Simulation summary

Task: estimate the diffusion Monte Carlo on cohesion (with LDA's fixed nodes) result for Sr₂BeN₂ [#139].
Answer: DMC atomization energy per atom 4.20 eV atom⁻¹

Q: What does diffusion Monte Carlo on cohesion (with LDA's fixed nodes) give for Rb₂AsS₃ [#12]?
A: The DMC atomization energy per atom is 3.17 eV atom⁻¹.